Simulation summary

Within r2SCAN+rVV10, C₆H₁₆ClN (space group P31c) is found to have an electric field gradient Vzz at N of -2.61 ×10²¹ V/m², a η of the EFG at N of 0.00, an absolute value of the nuclear quadrupole coupling constant of nitrogen of 1.29 MHz, a highest N NQR frequency of 0.969 MHz, an electric field gradient Vzz at Cl of 1.82 ×10²¹ V/m² and a η of the EFG at Cl of 0.00.
RuTa₂V (space group P4/mmm) was studied in r2SCAN, where its electric field gradient Vzz at Ta equals 4.86 ×10²¹ V/m², its η of the EFG at Ta equals 0.46, its absolute value of the nuclear quadrupole coupling constant of tantalum equals 373 MHz, its highest Ta NQR frequency equals 78.2 MHz, its electric field gradient Vzz at V equals -2.60 ×10²¹ V/m² and its η of the EFG at V equals 0.00.
C₂NTaZr₂ (space group I4/mmm) was studied in MACE-MPA-0 (machine-learned potential), where its formation energy per atom equals -0.99 eV/atom.
Na(O2)4 (space group R-3m) was studied in r2SCAN, where its B0 equals 14 GPa.
Within r2SCAN, CuMnHfSe4 (space group Imma) is found to have an EF-referenced center of mass of the occupied Se 4p partial DOS of -3.26 eV.
Within r2SCAN, ε-silver vanadium oxide (space group C2/m) is found to have a ⟨q_Bader⟩(Ag) of 0.83 e, a ⟨q_Bader⟩(V) of 2.31 e and a ⟨q_Bader⟩(O) of -0.99 e.
Within r2SCAN, GaMnSi (space group I4mm) is found to have an average volume per atom of 12.1 Å^3/atom.
Within r2SCAN, mu-Fe₇Nb₆ is found to have a calculated band gap Eg of 0.00 eV.
Within r2SCAN, Ca₂Cu₄Ge₃Mg (space group P4̄m2) is found to have a mean interband ε″ (800–2500 nm) of 27.
Pm-3m LuPd(110) on Ama2 Sr2GeSe4(010) was studied in r2SCAN+rVV10 (remark: this method failed a lab check: work of separation), where its interfacial work of separation equals 1.61 J m-2.
Within MS0, SrLaLiSSe2 (space group Cmcm) (remark: doubtful: it includes the strain energy of another functional's geometry) is found to have a formation energy per atom of -2.02 eV/atom.
Within r2SCAN, ordered Zr₀.₅Ti₀.₅N (space group P4/mmm) is found to have a percent change in lattice parameter a per 1% change in volume of 0.33 and a percent c-axis strain at 1% volumetric strain of 0.34.
Within PBEsol, Cu₄RhTa (space group F4̄3m) is found to have a density of states within about 0.2 eV of the Fermi energy of 0.337 states/eV per atom, a G_VRH of 92.14 GPa, a VRH Young's modulus of 242.6 GPa, an elastic tensor component C11 of 360.4 GPa, an elastic tensor component C12 of 150.5 GPa and an elastic tensor component C44 of 84.47 GPa.
Within r2SCAN+rVV10, C₁₀H₁₆BrCuN₄Se₂ (space group C2/c) is found to have an E_above_hull of 188 meV per atom, an E_coh of 4.34 eV/atom and a crystal density of 2.23 g/cc.
NiPdV₂ (space group P4/mmm) was studied in r2SCAN, where its electric field gradient Vzz at V equals 2.25 ×10²¹ V/m², its η of the EFG at V equals 0.00, its absolute value of the nuclear quadrupole coupling constant of vanadium equals 2.83 MHz, its highest V NQR frequency equals 0.605 MHz, its electric field gradient Vzz at Ni equals -0.86 ×10²¹ V/m² and its η of the EFG at Ni equals 0.00.
FeO₆RhTe (space group P4₂nm) was studied in r2SCAN+U, where its Curie–Weiss temperature equals -88 K.
Within r2SCAN, Ca₂Ge₄MnZn₃ (space group P4̄m2) is found to have a calculated band gap Eg of 0.00 eV.
the (010) CdCuO₄V surface (space group Cmcm) (2 O termination above Cu) was studied in r2SCAN, where its calculated band gap at the surface equals 1.19 eV.
Bi₂CuO₄ (copper bismuth oxide) (space group I4cm) was studied in r2SCAN and HSE06, where its stiffness matrix element C11 equals 115 GPa, its stiffness matrix element C12 equals 76.7 GPa, its stiffness matrix element C13 equals -6.9 GPa, its stiffness matrix element C33 equals 99.0 GPa, its stiffness matrix element C44 equals 13.7 GPa and its stiffness matrix element C66 equals 65.9 GPa.
Within r2SCAN+rVV10, Cs2MgHgBr6 (space group Fm-3m) is found to have a B0 of 31 GPa.
R-3m Ca2AsI(10-14) on Fd-3m Ge(100) was studied in r2SCAN+rVV10 with HSE06 band edges, where its hole barrier from Ca₂AsI into Ge equals -1.05 eV and its electron barrier from Ge into Ca₂AsI equals 0.386 eV.
WNi4 (space group I4/m) was studied in r2SCAN, where its average Bader volume of W equals 13.3 Å3 and its average Bader volume of Ni equals 10.9 Å3.
Within r2SCAN, As₂CoNiPd₂ (space group Ibam) is found to have a per-atom electron population of the occupied As(4s) states of 1.6, an EF-referenced center of mass of the occupied As 4s partial DOS of -12.73 eV, a per-atom electron population of the occupied As(4p) states of 3.6 and an EF-referenced center of mass of the occupied As 4p partial DOS of -5.44 eV.
RbAg2YCl6 (space group R-3) was studied in SevenNet-l3i5 (machine-learned potential) (remark: without LO-TO splitting), where its highest optical phonon frequency at Γ equals 242 1/cm.
P vacancy in beta-ZnP2 (space group P21/c) (site 4e at 0.38 0.57 0.72, in the growth that favours it most) was studied in r2SCAN with HSE06 band edges, where its ΔEf(q = 0) with the Fermi energy at the VBM equals 2.15 eV.
the (0001) D019 Ir₃Mo surface was studied in r2SCAN (remark: on (0001), O next to Mo, H to Ir), where its r²SCAN co-adsorption energy of adjacent H₂O fragments equals -1.03 eV.
C₁₀H₂₀I₈S₄ (space group P1̄) was studied in HSE06, where its calculated Eg (direct) equals 2.84 eV, its calculated band gap with SOC equals 2.59 eV and its calculated minimum direct band gap with spin-orbit coupling equals 2.64 eV.
Within r2SCAN with HSE06 band edges, a Ba vacancy (VBa) in BaLa₂O₅Pt (space group P4/mbm) (remark: further charges may be stable) is found to have a full width at half maximum of the emission band at 300 K for electron capture at charge -1 of 0.52 eV.
Within HSE12s, Re3SnGe2 (space group P6/mmm) is found to have a lowest zone-center optical phonon frequency (negative if imaginary) of -103.2 1/cm.
Cl₅GdRb₂ (space group Pnma) was studied in r2SCAN+rVV10, where its E_above_hull equals 0.0 meV per atom, its E_coh equals 4.13 eV/atom and its crystal density equals 3.69 g/cc.
Within r2SCAN, Ti3Ni2Si3 (space group Cmcm) is found to have an elastic shear modulus of 92.2 GPa, a modulus of elasticity of 236 GPa, a Poisson's coefficient ν of 0.28, a crystal density of 5.29 g/cc, a bulk modulus of 176 GPa and a Ranganathan–Ostoja-Starzewski anisotropy index of 0.53.
Ba4In6Bi7 (space group Im-3m) was studied in r2SCAN+rVV10, where its Fermi-level DOS including spin-orbit effects equals 0.30 per eV per atom.